DFT results

According to DFT-LDA, full-Heusler ScPd₂Sn (+2% [001] uniaxial strain) has a calculated bandgap energy of 0.00 eV. When unstrained ScPd2Sn (BiF3 type, Fm-3m) is measured, the band gap is 0 eV (a metal, no gap). At the r2SCAN+rVV10 with HSE06 band edges level, a vacant Ga site in tetragonal Ga₄GeSb₂Te (I4̄2m, #121) shows an E_ZPL (hole capture, initial charge -3) of 0.61 eV, a Franck–Condon shift for hole capture at charge -3 of 0.09 eV, a mean energy of the phonons coupled to hole capture by a centre of charge -3 of 18 meV, a lower-bound Huang-Rhys factor for capture of a hole by the defect with charge -3 of 5.0, a classical activation barrier to radiationless hole capture at a centre of charge -3 of 0.75 eV and a luminescence peak if a centre of charge -3 captures a hole radiatively of 0.52 eV. According to r2SCAN+rVV10, amorphous zinc silicon tin oxide (Si/(Zn+Si+Sn) = 0.3, Sn/(Zn+Si+Sn) = 0.14) (remark: a learned potential made the glass; this method failed its lab check; its conductivities tend to be low) has an Allen–Feldman κ at 600 K of 0.782 W/(m·K). According to HSE06 hybrid DFT, MnCrO4 (C2/m) has a max. abs. magnetic moment per Mn atom (within atomic spheres) of 4.12 Bohr magnetons and a max. abs. magnetic moment per Cr atom (within atomic spheres) of 0.13 Bohr magnetons. According to r2SCAN shifted to the HSE06 gap, trigonal NaZnRhF₆ (P3̄1c, #163) has a threshold energy for direct absorption of 1 per micrometer of 4.75 eV, a calculated E_onset − Eg of 0.05 eV, a threshold energy for direct absorption of 10 per micrometer of 6.92 eV, a 589 nm absorption coefficient due to k-conserving transitions of 0.00 per μm and a photovoltaic efficiency limit of a 0.5 μm film from direct optical transitions of 0.0 %. According to r2SCAN meta-GGA, orthorhombic Sr₂Zn₅In (Cmcm, #63) has a shear modulus of elasticity of 24.7 GPa, an elastic modulus of 63.2 GPa, a Poisson's ratio ν of 0.28, a density of 5.66 g/cm^3, a bulk modulus under hydrostatic loading of 47.0 GPa and an elastic anisotropy index Aᵁ of 0.17. At the r2SCAN shifted to the HSE06 gap level, rhombohedral GdB₆O₉(OH)₃ (R3c, #161) shows a static index of refraction (electronic only) of 1.56, an electronic dielectric constant of 2.43, a n at 589 nm of 1.57, a Δn(λ → ∞) of 0.027, a double refraction for 589 nm light of 0.028 and an Abbe number of 100. According to HSE06 hybrid DFT, the (110) surface of Fe3Pd5 (P4/mmm) (5.7 Å film) has a calculated bandgap energy of 0.00 eV.